rhombohedral HfS₆SnTi (R3̄, #148), R-3 order with 100% unlike pairs by rev-vdW-DF2 -> energy relative to the R3 ordering 0.130 meV per atom